- Co3Mn [Pm-3m]: r²SCAN (remark: doubtful) unit cell volume 47.00 Å³, number of atoms in the cell 4, volume per atom 11.75 Å³
- WZrS2 [Pmm2]: GFN1-xTB (tight binding) (remark: doubtful: it relaxed to a cell whose proportions differ from the given one's by over 8%) unit cell volume (Z = 1) 73.11 Å³
- Y2Au5In [P4/mmm]: r²SCAN unit cell volume 164.0 Å³, number of atoms in the cell 8
- Pb3Se2Te [P31m]: r²SCAN unit cell volume 466.6 Å³, number of atoms in the cell 12
- VNb2Ti3N6 [Amm2]: PET-OMat-S (machine-learned potential) unit cell volume 237.5 Å³, number of formula units Z 2
- RuI3 [P-31m]: rVV10 unit cell volume (Z = 2) 263.2 Å³
- ScInGa2N4 [P3m1]: BEEF-vdW unit cell volume (8 atoms) 109.6 Å³
- NbTbBa2O6 [I4/m]: r2SCAN0 unit cell volume (Z = 2) 299.6 Å³
- Al9Mn2C5N [P3m1]: r²SCAN unit cell volume (17 atoms) 216.8 Å³
- AlInSe2 [Pnma]: r2SCAN+rVV10 unit cell volume 432.0 Å³, number of formula units Z 4
- Cu2Pd3Ba [P6/mmm]: r²SCAN unit cell volume (6 atoms) 108.8 Å³
- La2O [P63mc]: r2SCAN+rVV10 unit cell volume (6 atoms) 153.2 Å³
- MnSe [P63mc]: HSE06 (remark: not the ground state) unit cell volume (4 atoms) 106.0 Å³
- LaCsSTe [R3m]: HSE06 unit cell volume (hexagonal axes) 452.4 Å³, number of formula units Z 3
- GaPt2Sc3 [P4/mmm]: r²SCAN unit cell volume (Z = 1) 108.0 Å³, volume per atom 18.00 Å³
- Ti2VC2N [P-3m1]: GGA-PBEsol unit cell volume (6 atoms) 55.79 Å³